LaB4 (P4/mbm) (on the r2SCAN structure) was studied in RPA, where its formation enthalpy equals -0.58 eV per atom.